First-principles data

## Nb4Li3 (space group P6/mmm)
MS-PBEl results
cell volume: 114.3 Å³
number of formula units Z: 1

## Ni₂GeSi (space group P2₁/m, no. 11)
r²SCAN results
cell volume: 100.8 Å³
number of atoms in the cell: 8
volume per atom: 12.60 Å³

## Na₂TlPSe₄ (space group P-42₁c, no. 114)
r²SCAN+rVV10 results
cell volume: 406.6 Å³
number of atoms in the cell: 16

## ErPt2Si2 (space group P4/nmm)
PBE results
cell volume: 172.4 Å³
number of formula units Z: 2

## MoFeNi₂ (space group Pmmm, no. 47)
PBEsol results
cell volume: 46.84 Å³
number of atoms in the cell: 4
volume per atom: 11.71 Å³

## LuSeF (space group P4/nmm, no. 129)
r²SCAN results
cell volume (6 atoms): 101.2 Å³

## Sr₂CdO₃ (space group Immm, no. 71)
r²SCAN+D3(BJ) results
cell volume (Z = 2): 185.8 Å³
volume per atom: 15.48 Å³

## stannite-type Cu₂HgSnSe₄
r²SCAN results
cell volume: 394.9 Å³
number of atoms in the cell: 16